Simulation summary

* sillimanite (Al2SiO5) in Pnma: PBE+D4 cell volume (Z = 4) 335.4 Å³
* tetragonal CaAu₂O₄ in I4₁/a: r²SCAN cell volume V (28 atoms) 364.0 Å³
* orthorhombic Ni₃Ag in Cmmm: PBE unit cell volume 101.3 Å³, number of formula units Z 2
* triclinic ZnInGaS₃Te in P1: PET-OMAD-S+D3(BJ) (machine-learned potential) volume of the unit cell 163.9 Å³, number of atoms in the cell 7, volume per atom 23.41 Å³
* orthorhombic Na₂Bi₂S₃Se in Imm2: PET-OMat-S (machine-learned potential) volume of the conventional unit cell 397.9 Å³, number of formula units Z 2
* Co3Sn2 in Pnma: r²SCAN unit cell volume 306.2 Å³, number of atoms in the cell 20
* trigonal VNbCN in P3m1: r²SCAN unit cell volume 39.37 Å³, number of formula units Z 1
* monoclinic Ba₂Ru₃O₈ in C2/m: r²SCAN conventional cell volume (Z = 2) 389.0 Å³, volume per atom 14.96 Å³